Calculated properties

BSi₂N [No. 25] / DFT (LDA) / unit-cell volume (4 atoms) 42.59 Å³
SiGe [No. 8] / Tersoff (force field) / unit-cell volume 255.3 Å³ / number of formula units Z 6
BaLaFe₃O₇ [No. 35] / r2SCAN+U / unit-cell volume (Z = 4) 740.2 Å³
CsLi₃O₂ [No. 164] / DFT-PBE / unit-cell volume 134.6 Å³ / number of formula units Z 1 / volume per atom 22.43 Å³
BaSrHf₂O₆ [No. 123] / SevenNet-0 (machine-learned potential) / unit-cell volume (10 atoms) 145.1 Å³ / volume per atom 14.51 Å³
Ag₂CO₃ (silver carbonate) [No. 11] / r2SCAN+D4 / unit-cell volume (12 atoms) 146.5 Å³
LuSeF [No. 63] / hybrid DFT (HSE06) / unit-cell volume (Z = 4) 251.7 Å³ / volume per atom 20.97 Å³
CrTiO₄ [No. 9] / r2SCAN+U / unit-cell volume (48 atoms) 472.8 Å³
6R-tantalum disulfide / optB86b-vdW / unit-cell volume (hexagonal axes) 344.2 Å³ / number of atoms in the cell 18 / volume per atom 19.12 Å³
cubic rubidium hexabromotellurate / RPBE / unit-cell volume 1575 Å³ / number of atoms in the cell 36
cubic lead titanate [No. 221] / AM05 / unit-cell volume 60.83 Å³ / number of atoms in the cell 5
orthorhombic palladium monogermanide / PBE0 / unit-cell volume 127.8 Å³ / number of atoms in the cell 8